Simulation summary

Within r2SCAN with spin–orbit coupling, skutterudite Sn$_3$Ir$_2$Se$_3$ is found to have a VB spin splitting of 0.00 meV, a coefficient α of the SOC-induced valence-band spin splitting of 0.00 eV Å, a conduction band spin-splitting energy of 0.00 meV and a conduction-band spin-splitting constant α of 0.00 eV Å.
RbBe$_4$P$_3$ (space group P4/mmm, No. 123) was studied in r2SCAN with spin–orbit coupling, where its VB spin splitting equals 0.00 meV, its coefficient α of the SOC-induced valence-band spin splitting equals 0.00 eV Å, its conduction band spin-splitting energy equals 0.00 meV and its conduction-band spin-splitting constant α equals 0.00 eV Å.
Within r2SCAN with spin–orbit coupling, LiBiMgF$_6$ (space group P$\bar{3}$1c, No. 163) is found to have a VB spin splitting of 0.00 meV, a coefficient α of the SOC-induced valence-band spin splitting of 0.00 eV Å, a conduction band spin-splitting energy of 0.00 meV and a conduction-band spin-splitting constant α of 0.00 eV Å.
Within r2SCAN with spin–orbit coupling, C15H17FN2O2 (space group P-1) is found to have a VB spin splitting of 0.00 meV, a coefficient α of the SOC-induced valence-band spin splitting of 0.00 eV Å, a conduction band spin-splitting energy of 0.00 meV and a conduction-band spin-splitting constant α of 0.00 eV Å.